We ran MACE-MPA-0 (machine-learned potential) on Ba4CaO5 [I4/m] and found that its conventional cell volume is 406.2 Å³ and its number of formula units Z is 2.

When Cd$_{3}$SbBr$_{3}$ [Pm] is calculated with PBEsol, the cell volume V (Z = 1) is 254.6 Å³.

We ran vdW-DF3-opt2 on CaSnS$_{2}$ [P4/mmm] and found that its unit-cell volume is 94.68 Å³ and its number of atoms in the cell is 4.

When WSeTe [P6$_{3}$mc] is calculated with r2SCAN+D3(BJ)-ATM, the cell volume (6 atoms) is 138.8 Å³.